DFT results

NiAs-type SnPt [P6₃/mmc], at 4 GPa
functional: optB88-vdW
lowest optical phonon at the zone centre (negative if imaginary): 73.08 cm⁻¹